Calculated properties

Within DFT (r2SCAN), iridium-193 Mössbauer spectra of YIrH5 (Immm, No. 71) is found to have an Ir isomer shift relative to Ir metal of 0.52 mm/s.